Calculated properties

crystal  symmetry  functional  result
Rb2HgTe2  Ibam  r2SCAN + spin-orbit coupling  magnitude of the valence-band spin splitting 0.00 meV; linear-in-k valence-band spin-splitting parameter 0.00 eV Å; spin-orbit-induced spin splitting in the conduction band 0.00 meV; SOC-induced spin-splitting parameter α (conduction band) 0.00 eV Å
GeH2I2  C2/m  r2SCAN + spin-orbit coupling  magnitude of the valence-band spin splitting 0.00 meV; linear-in-k valence-band spin-splitting parameter 0.00 eV Å; spin-orbit-induced spin splitting in the conduction band 0.00 meV; SOC-induced spin-splitting parameter α (conduction band) 0.00 eV Å
Cs2RbRhCl6  Fm-3m  r2SCAN + spin-orbit coupling  magnitude of the valence-band spin splitting 0.00 meV; linear-in-k valence-band spin-splitting parameter 0.00 eV Å; spin-orbit-induced spin splitting in the conduction band 0.00 meV; SOC-induced spin-splitting parameter α (conduction band) 0.00 eV Å
Nb4SnBa6O18  R-3m  r2SCAN + spin-orbit coupling  magnitude of the valence-band spin splitting 0.00 meV; linear-in-k valence-band spin-splitting parameter 0.00 eV Å; spin-orbit-induced spin splitting in the conduction band 0.00 meV; SOC-induced spin-splitting parameter α (conduction band) 0.00 eV Å
C10H20N2O8  Pc  r2SCAN + spin-orbit coupling  magnitude of the valence-band spin splitting 0.00 meV; spin-orbit-induced spin splitting in the conduction band 0.00 meV
9R-barium metasilicate  -  r2SCAN + spin-orbit coupling  magnitude of the valence-band spin splitting 0.00 meV; linear-in-k valence-band spin-splitting parameter 0.00 eV Å; spin-orbit-induced spin splitting in the conduction band 0.00 meV; SOC-induced spin-splitting parameter α (conduction band) 0.00 eV Å
CdCaCs2Br6  P-3m1  r2SCAN + spin-orbit coupling  magnitude of the valence-band spin splitting 0.00 meV; linear-in-k valence-band spin-splitting parameter 0.00 eV Å; spin-orbit-induced spin splitting in the conduction band 0.00 meV; SOC-induced spin-splitting parameter α (conduction band) 0.00 eV Å
C2H5ClN4  P2_1/c  r2SCAN + spin-orbit coupling  magnitude of the valence-band spin splitting 0.00 meV; linear-in-k valence-band spin-splitting parameter 0.00 eV Å; spin-orbit-induced spin splitting in the conduction band 0.00 meV; SOC-induced spin-splitting parameter α (conduction band) 0.00 eV Å
PtGeO4  C2/m  r2SCAN + spin-orbit coupling  magnitude of the valence-band spin splitting 0.00 meV; linear-in-k valence-band spin-splitting parameter 0.00 eV Å; spin-orbit-induced spin splitting in the conduction band 0.00 meV; SOC-induced spin-splitting parameter α (conduction band) 0.00 eV Å
In5Se5Cl  P2_1/m  r2SCAN + spin-orbit coupling  magnitude of the valence-band spin splitting 0.00 meV; linear-in-k valence-band spin-splitting parameter 0.00 eV Å; spin-orbit-induced spin splitting in the conduction band 0.00 meV; SOC-induced spin-splitting parameter α (conduction band) 0.00 eV Å
C4H10N10O8P2Zn3  C2/c  r2SCAN + spin-orbit coupling  magnitude of the valence-band spin splitting 0.00 meV; linear-in-k valence-band spin-splitting parameter 0.00 eV Å; spin-orbit-induced spin splitting in the conduction band 0.00 meV; SOC-induced spin-splitting parameter α (conduction band) 0.00 eV Å
Nb2LaO6Cl  Pnma  r2SCAN + spin-orbit coupling  magnitude of the valence-band spin splitting 0.00 meV; linear-in-k valence-band spin-splitting parameter 0.00 eV Å; spin-orbit-induced spin splitting in the conduction band 0.00 meV; SOC-induced spin-splitting parameter α (conduction band) 0.00 eV Å
C10H24ClGaN2O2  P-1  r2SCAN + spin-orbit coupling  magnitude of the valence-band spin splitting 0.00 meV; linear-in-k valence-band spin-splitting parameter 0.00 eV Å; spin-orbit-induced spin splitting in the conduction band 0.00 meV; SOC-induced spin-splitting parameter α (conduction band) 0.00 eV Å
Cs6HCl2F3  C2/m  r2SCAN + spin-orbit coupling  magnitude of the valence-band spin splitting 0.00 meV; linear-in-k valence-band spin-splitting parameter 0.00 eV Å; spin-orbit-induced spin splitting in the conduction band 0.00 meV; SOC-induced spin-splitting parameter α (conduction band) 0.00 eV Å
Cs3Tl3SrBr8  R-3m  r2SCAN + spin-orbit coupling  magnitude of the valence-band spin splitting 0.00 meV; linear-in-k valence-band spin-splitting parameter 0.00 eV Å; spin-orbit-induced spin splitting in the conduction band 0.00 meV; SOC-induced spin-splitting parameter α (conduction band) 0.00 eV Å
La2SnI2  P-3m1  r2SCAN + spin-orbit coupling  magnitude of the valence-band spin splitting 0.00 meV; linear-in-k valence-band spin-splitting parameter 0.00 eV Å; spin-orbit-induced spin splitting in the conduction band 0.00 meV; SOC-induced spin-splitting parameter α (conduction band) 0.00 eV Å